Simulation summary

TlErSe2 (R-3m) by r2SCAN+rVV10 → bulk modulus 48 GPa
NbMo5 (Cmmm) by PBEsol → lowest optical phonon at the zone centre (negative if imaginary) 165.4 cm⁻¹